At the SevenNet-0 (machine-learned potential) level, CdHfSi2O7 in No. 5 shows a volume of the unit cell of 276.3 Å³ and a number of atoms in the cell of 22.

At the DFT (r2SCAN) level, NiCu6H2 in No. 166 shows a volume of the unit cell (hexagonal axes, Z = 3) of 253.0 Å³.

According to DFT (r2SCAN), Y2IrCuGa4 in No. 38 has a volume of the unit cell (16 atoms) of 286.2 Å³.

According to DFT (PBE), Al3C2N3 in No. 8 has a volume of the unit cell (16 atoms) of 165.4 Å³.

According to PET-OMAD-S (machine-learned potential), wurtzite cadmium selenide has a volume of the unit cell of 112.6 Å³, a number of atoms in the cell of 4 and a volume per atom of 28.16 Å³.

According to DFT (r2SCAN), CaCu2SiTeSe3 in No. 8 has a volume of the unit cell of 384.8 Å³, a number of formula units Z of 2 and a volume per atom of 24.05 Å³.

According to DFT (PBEsol), Ga3AlSb4 in No. 38 has a volume of the unit cell of 459.0 Å³ and a number of formula units Z of 2.

At the DFT (r2SCAN) level, La3ScCo4Ge2Si2 in No. 107 shows a volume of the unit cell of 469.0 Å³, a number of formula units Z of 2 and a volume per atom of 19.54 Å³.

At the DFT (r2SCAN) level, Cu2GaSn in No. 225 shows a volume of the unit cell (Z = 4) of 258.4 Å³ and a volume per atom of 16.15 Å³.

According to DFT (r2SCAN), AlSbF8 in C2/c has a volume of the unit cell (40 atoms) of 612.8 Å³.

According to SOGGA, Cd3HgSb4As3P in No. 160 has a volume of the unit cell (hexagonal axes) of 844.0 Å³ and a number of atoms in the cell of 36.

At the MS2 level, NaCaBi in No. 216 shows a volume of the unit cell (Z = 4) of 419.1 Å³.

At the PET-OMat-S (machine-learned potential) level, DyCuPb in No. 131 shows a volume of the unit cell of 152.5 Å³ and a number of atoms in the cell of 6.

At the DFT (r2SCAN) level, LaGaBi2 in No. 191 shows a volume of the unit cell (Z = 6) of 712.0 Å³.

According to r²SCANh, Fe2OCl4 in No. 2 has a volume of the unit cell (Z = 1) of 182.6 Å³.

According to DFT (r2SCAN), LaPd5Sn in P4/mmm has a volume of the unit cell (Z = 1) of 131.9 Å³.

At the DFT (PBEsol) level, Hf2CoPtGe2 in No. 156 shows a volume of the unit cell (Z = 1) of 97.34 Å³ and a volume per atom of 16.22 Å³.

According to DFT-LDA, MgBrI in No. 156 has a volume of the unit cell (Z = 1) of 85.52 Å³ and a volume per atom of 28.51 Å³.

At the DFT (PBEsol) level, NaSrCO3F in No. 187 shows a volume of the unit cell of 107.0 Å³, a number of formula units Z of 1 and a volume per atom of 15.28 Å³.

According to DFT (r2SCAN), Th3CO4 in No. 166 has a volume of the unit cell (hexagonal axes, Z = 3) of 382.3 Å³ and a volume per atom of 15.93 Å³.

According to hybrid DFT (HSE06), Pd2ZrGa in No. 225 has a volume of the unit cell (Z = 4) of 264.3 Å³ and a volume per atom of 16.52 Å³.

According to DFT (PBE), In2PAs in No. 160 has a volume of the unit cell (hexagonal axes, 12 atoms) of 335.9 Å³.

At the rVV10+U level, EuNiZnAl2 in No. 107 shows a volume of the unit cell of 192.3 Å³ and a number of formula units Z of 2.

At the PBE+D3(BJ) level, Bi2Sb2Te3S3 in No. 8 shows a volume of the unit cell of 573.0 Å³, a number of atoms in the cell of 20 and a volume per atom of 28.65 Å³.

At the MACE-MPA-0 (machine-learned potential) level, FeCoAl2 in No. 225 shows a volume of the unit cell of 185.7 Å³ and a number of formula units Z of 4.

At the MACE-MPA-0 (machine-learned potential) level, TiNb in No. 65 shows a volume of the unit cell (Z = 2) of 70.31 Å³.

According to DFT (r2SCAN), RuPd4Al4Sn2 in P-3m1 has a volume of the unit cell of 178.1 Å³ and a number of formula units Z of 1.

According to DFT (PBE), Gd2GaAsS2 in P-3m1 has a volume of the unit cell of 150.7 Å³, a number of atoms in the cell of 6 and a volume per atom of 25.12 Å³.

At the DFT (r2SCAN) level, WMn3B4 in P21/m shows a volume of the unit cell of 146.1 Å³, a number of atoms in the cell of 16 and a volume per atom of 9.130 Å³.

At the SevenNet-0 (machine-learned potential) level, gallium arsenate in No. 65 shows a volume of the unit cell of 120.7 Å³, a number of formula units Z of 2 and a volume per atom of 10.05 Å³.

At the DFT (r2SCAN) level, Ta5VW2 in No. 139 shows a volume of the unit cell of 272.0 Å³ and a number of atoms in the cell of 16.

At the DFT (r2SCAN) level, Zr3Ru4In in No. 166 shows a volume of the unit cell (hexagonal axes, Z = 3) of 408.0 Å³ and a volume per atom of 17.00 Å³.